Compound, Space group, Theory, Bulk modulus [GPa]
Fe2CoSi, P4mm, r2SCAN, 213
cubic InPdLi2, "F-43m, no. 216", PET-OMat-S (machine-learned potential), 57
tetragonal tungsten bronze W5K3O15, -, r2SCAN, 213
tetragonal TiHfMg, "P4/nmm, no. 129", r2SCAN, 66
YPd2AlGa2, P-3m1, PBEsol, 108
rhombohedral CuRhMgSr, "R3m, no. 160", r2SCAN, 51
orthorhombic SnZn5Sc6, "Cmmm, no. 65", r2SCAN, 81
KAl3SnBiSb3, P3m1, r2SCAN, 35